Within DFT-r2SCAN, HfZrGe (space group I4/mmm) is found to have an atomic volume of 19.7 Å^3/atom.

Ca3(SeO4)(TeO3)2 (space group P21) was studied in DFT-r2SCAN, where its C11 equals 54.7 GPa, its C12 equals 21.8 GPa, its C13 equals 35.6 GPa, its C22 equals 114 GPa, its C23 equals 38.2 GPa and its C33 equals 99.7 GPa.

Within r2SCAN+rVV10 with HSE06 band edges, a substitutional F impurity at the Se site (F_Se) in InSe3 (space group P1) (under growth conditions most conducive to the defect, on the 1a site at (0.56, 0.9, 0.86)) is found to have a formation energy at the VBM for charge state +1 of 0.46 eV, a formation energy at the VBM for charge state 0 of 1.48 eV and a formation energy at the VBM for charge state -1 of 1.61 eV.

Within DFT-r2SCAN, Rb4K3Au3O2 (space group Immm) is found to have a formation energy of -0.71 eV per atom.

Zn2Ni12CuAg (space group Cmmm) was studied in DFT-r2SCAN, where its magnetization M equals 0.40 μ_B/atom.

YbAuSb (space group P63mc) was studied in DFT-r2SCAN, where its average on-site IFC (Yb) equals 67 N/m, its average on-site IFC (Au) equals 63 N/m and its average on-site IFC (Sb) equals 108 N/m.

Within DFT-PBEsol, Y2Pt2NiPdIn2 (space group P3m1) (1/1 SL) is found to have a density of states N(E) averaged over approximately EF ± 0.4 eV of 0.569 states/eV per atom.

Sc4MgHf2 (space group R-3m) was studied in DFT-r2SCAN, where its DOS at EF with SOC equals 0.73 per eV per atom and its cohesive energy Ec including the spin-orbit interaction equals 4.23 eV per atom.

Within DFT-r2SCAN, Rb3Li2HgF8 (space group P-3m1) is found to have a Curie point of 62 K, a mean-field estimate of the ordering temperature of 89 K, a paramagnetic Curie–Weiss temperature of 59 K and a width of the magnon spectrum of 401 meV.

Ge3(PO4)F3 (space group P1) was studied in DFT-r2SCAN, where its C44 equals 10.9 GPa, its C55 equals 12.2 GPa, its C66 equals 8.7 GPa, its C14 equals 1.7 GPa, its C15 equals 1.1 GPa and its C16 equals -1.7 GPa.

Within DFT-r2SCAN, Hf3GaC (space group Cmcm) is found to have an rms displacement u_rms of C along [100] at T = 298 K of 0.062 Å, an rms displacement of C along the b axis at 298 K of 0.068 Å and a root-mean-square displacement of carbon along the c axis at 298 K of 0.063 Å.

Within r2SCAN+rVV10, Sr6Te5Se (space group C2/m) is found to have an electron effective mass at 2° from [10−1] of 0.36 mₑ and an effective electron mass m*e (⊥ to that direction) of 0.37 mₑ.

Sc4GeC2As (space group P-6m2) was studied in DFT-r2SCAN, where its occupied C 2p band center relative to the Fermi level equals -1.85 eV, its 4s-projected electron count per As site in the occupied bands equals 1.7, its occupied As 4s band center relative to the Fermi level equals -10.77 eV, its 4p-projected electron count per As site in the occupied bands equals 3.8 and its occupied As 4p band center relative to the Fermi level equals -2.77 eV.

Ba4In2Te2S5 (space group P4/mbm) was studied in DFT-HSE06, where its calculated VBM–CBM gap equals 2.90 eV.

La2Ni4CuSb3 (space group P-4m2) was studied in DFT-r2SCAN, where its N(EF) equals 0.46 per eV per atom.

La2VO5 (space group Pnma) was studied in r2SCAN+U, where its atomic volume equals 15.4 Å^3/atom.

Within mBEEF, Cu3AsSe4 (space group I-42m) (+5.4% shear deformation between [100] and [001]) is found to have a density of states N(E) averaged over approximately EF ± 0.2 eV of 0.249 states/eV per atom.

Within DFT-r2SCAN, InAl3As2P2 (space group P3m1) (-0.5% uniaxial strain along [11-20]) (remark: doubtful) is found to have an electron effective mass m* of 0.38 mₑ.

Within rVV10, Al2TeS4 (space group C2/m) (constrained to the Ga2TeS4 lattice) is found to have a lowest optical phonon frequency at Γ (imaginary shown as negative) of 49.69 cm^-1.

CrFeGe2 (space group P2_1) was studied in DFT-r2SCAN, where its intraband plasma frequency equals 2.11 eV, its RMS Fermi velocity equals 2.92 ×10⁵ m/s, its bulk resistivity × electron mean free path equals 34.6 ×10⁻¹⁶ Ω m², its lowest Drude plasma frequency equals 1.88 eV, its highest plasma frequency ωp in any direction equals 2.29 eV and its product of resistivity and electron mean free path along the most favourable axis equals 30.2 ×10⁻¹⁶ Ω m².

Within DFT-r2SCAN, BaSrSi4 (space group Pnma) (remark: without LO-TO splitting) is found to have a top zone-centre optical mode of 507 cm^-1.

Within optB86b-vdW, Sb2S2Te (space group R-3m) (+0.75% (0001) biaxial strain) is found to have an E_strain of 0.776 meV atom⁻¹ and an average in-plane stress (σxx + σyy)/2 (tensile > 0) of 0.633 GPa.

A (001) slab of Mg3V7Si5O20 (space group C2/m) was studied in r2SCAN+U, where its surface IP equals 3.91 eV.

Na4PbO4 (space group P-1) was studied in r2SCAN+rVV10, where its incompressibility equals 52 GPa.